Simulation summary

Formula & Space group & Method & Plasma energy ħω_p [eV] & √⟨v_F²⟩ [×10⁵ m/s] & Bulk resistivity × electron mean free path [×10⁻¹⁶ Ω m²] & Smallest intraband plasma frequency [eV] & Drude plasma energy (maximum over directions) [eV] & Product of resistivity and electron mean free path along the most favourable axis [×10⁻¹⁶ Ω m²] \\
\hline
SrYNi₂P₂ & #194 & r2SCAN & 3.67 & 5.70 & 21.9 & 0.64 & 4.48 & 14.9 \\
Sc₂Co₃Ru & #166 & r2SCAN & 3.71 & 3.40 & 14.3 & 3.35 & 4.33 & 10.9 \\
Y₂ScCu₆ & #191 & r2SCAN & 5.37 & 5.73 & 10.9 & 4.41 & 5.79 & 9.89 \\
Y₆NiPd & #26 & r2SCAN & 1.29 & 1.48 & 47.9 & 1.21 & 1.41 & 40.5 \\